Simulation summary

[r2SCAN meta-GGA] KCu4S3 (P4/mmm): C_abs/V of a small sphere in water (400–700 nm) = 5.7 μm²/μm³, C_abs/V of a small sphere in water (700–1350 nm) = 8.4 μm²/μm³
[r2SCAN meta-GGA] Ir2 Pd3 (R-3m): atomic volume = 15 Å³/atom
[rVV10] CaSb2F12 (C2), sheet, 2 layers: cleavage energy Ecl = 0.2 J m-2
[r2SCAN with spin–orbit coupling] Zn2SnGeP4 (I-4), holes: thermoelectric power (TEP) at 600 K with doping of 1e+18 per cubic centimetre = 628 uV/K, thermoelectric power (TEP) at 600 K with doping of 1e+19 per cubic centimetre = 430 uV/K, thermoelectric power (TEP) at 600 K with doping of 1e+20 per cubic centimetre = 240 uV/K, thermoelectric power (TEP) at 600 K with doping of 1e+21 per cubic centimetre = 83 uV/K
[r2SCAN meta-GGA] Ca4Rh7Sb6 (Im-3m): bulk modulus = 108 GPa
[r2SCAN+rVV10 shifted to the HSE06 gap] Se2 Sn1 Sr1 (P21/c): theoretical absorption edge offset above Eg = 0.11 eV, photon energy at which the direct absorption coefficient reaches 10 μm⁻¹ = 1.99 eV, absorption coefficient at 589 nm from direct transitions = 12 per μm, ideal solar cell efficiency for a 0.5 μm thick absorber with direct absorption only = 28.1 %
[r2SCAN meta-GGA] 3R β-CuSCN (R3m): largest longitudinal component of the piezoelectric stress tensor in any direction = 0.07 C/m2, longitudinal d_max = 2.5 pC/N, largest shear piezoelectric modulus d = 5.2 pC/N, hydrostatic d coefficient magnitude = 1.0 pC/N, highest longitudinal piezoelectric coefficient g = 57.3 mV m/N, maximum k_t² = 0.1 %
[r2SCAN with spin–orbit coupling] layered LiRhO2 (R-3m), electron transport: maximum PF/τ at 300 K = 28 ×10¹⁰ W/(m K² s), maximum PF/τ at 600 K = 66 ×10¹⁰ W/(m K² s), maximum PF/τ at 900 K = 90 ×10¹⁰ W/(m K² s)
[r2SCAN meta-GGA] Hf3RhZn2 (P4/mmm): ε1 at 633 nm = -4.7, imaginary part of the dielectric constant at a wavelength of 633 nm = 26
[r2SCAN meta-GGA] Cu1 Ga4 Rh1 Sc2 (Amm2): bulk modulus = 118 GPa
[HSE06 hybrid DFT] N1 Sb1 Se1 Sr4 (I4mm): theoretical direct gap Eg^dir = 1.70 eV, theoretical density = 4.49 g cm⁻³
[r2SCAN with spin–orbit coupling] holmium tetraboride (P4/mbm) (remark: The undoped crystal's own electrons and holes change the coefficient by 10 μV/K or more up to 10²¹ per cm³ at 300 K, up to 10²¹ at 600 K and up to 10²¹ at 900 K, and the second set's often at heavier doping and lower temperature too. Those values hang on the overlap, and on giving electrons and holes the same relaxation time. r2SCAN can close a real gap): conductivity-to-relaxation-time ratio (undoped, a direction, 300 K) = 170 ×10¹⁸ per Ω m s, conductivity-to-relaxation-time ratio (undoped, a direction, 600 K) = 170 ×10¹⁸ per Ω m s, conductivity-to-relaxation-time ratio (undoped, a direction, 900 K) = 170 ×10¹⁸ per Ω m s, c-axis electrical conductivity per relaxation time σ/τ of the undoped material at 300 K = 370 ×10¹⁸ per Ω m s, c-axis electrical conductivity per relaxation time σ/τ of the undoped material at 600 K = 370 ×10¹⁸ per Ω m s, c-axis electrical conductivity per relaxation time σ/τ of the undoped material at 900 K = 390 ×10¹⁸ per Ω m s
[r2SCAN meta-GGA] Ca2 Cu1 Ge3 Pt4 (P-4m2): C_abs/V of a small sphere in water (400–700 nm) = 24 μm²/μm³, C_abs/V of a small sphere in water (700–1350 nm) = 6.0 μm²/μm³
[r2SCAN meta-GGA] Fe5 Si3 (Im-3m): nearest-neighbour spacing d(Fe–Fe) = 2.38 Å, shortest Fe–Si bond length = 2.38 Å
[r2SCAN with HSE06 band edges] baryte (barium sulfate), Na-for-Ba substitution (remark: further charges may be stable): ε(0/−) − Ev = 1.69 eV, Ec − ε(0/−) = 6.42 eV
[PBEsol+DMFT] MnOs3Al2 (Cmmm), at 8 GPa: maximum PM-phase persistent d-shell moment = 2.459 μ_B, max. instantaneous d moment = 2.851 μ_B
[r2SCAN meta-GGA] PtZnGe (F-43m): formation energy from the elements = -0.4 eV per atom
[r2SCAN meta-GGA] Be1 Cs2 H6 Si1 (P3m1): atomic volume = 21 Å³/atom
[r2SCAN with spin–orbit coupling] C2H2BrN3Zn (P21/c), electron transport: maximum PF/τ at 300 K = 9.1 ×10¹⁰ W/(m K² s), maximum PF/τ at 600 K = 10 ×10¹⁰ W/(m K² s)
[r2SCAN+rVV10] Bi3 K3 Se8 U1 (R-3m): E_above_hull = 5 meV atom⁻¹, atomisation energy per atom = 3.58 eV per atom, theoretical density = 5.63 g cm⁻³, ΔHf (incl. SOC) = -0.978 eV per atom
[r2SCAN shifted to the HSE06 gap] Bi1 F11 La2 (Ibam): photon energy at which the direct absorption coefficient reaches 1 μm⁻¹ = 3.95 eV, theoretical absorption edge offset above Eg = 0.54 eV, photon energy at which the direct absorption coefficient reaches 10 μm⁻¹ = 4.60 eV, absorption coefficient at 589 nm from direct transitions = 0.00 per μm, ideal solar cell efficiency for a 0.5 μm thick absorber with direct absorption only = 0.3 %
[Boltzmann equation in PET-MAD, on a structure that the potential relaxed and DFT didn't] Ge1 Sn2 (P43212), temperature: 300: orientationally averaged κph at T = 300 K from the BTE with MLIP force constants = 5.27 W/m-K, highest principal lattice thermal conductivity at 300 K from the Peierls–Boltzmann equation with a machine-learned force field = 5.92 W/m-K, lattice contribution to the thermal conductivity at 300 K, minimized over direction (Boltzmann equation, ML interatomic potential) = 3.99 W/m-K, ratio of maximum to minimum directional lattice thermal conductivity at 300 K from the Boltzmann transport equation with a machine learning interatomic potential = 1.48, mean phonon thermal conductivity κph at 300 K for isotopically pure material (Boltzmann transport, machine-learned force field) = 5.35 W/m-K, mode-averaged relative phonon linewidth ⟨Γ/ω⟩ (MLFF + BTE, 300 K) = 1.34 %
[r2SCAN meta-GGA] Cu1 K5 O4 (C2/m): lowest optical phonon frequency at Γ (imaginary shown as negative) = -35.90 cm^-1, direction-averaged optical dielectric constant = 3.389, direction-averaged n(0) = 1.841
[AM05] strontium zinc oxide (R-3m), (10-10)-plane biaxial strain: +2%: reciprocal of the direction-averaged inverse hole effective mass = 1.387 m0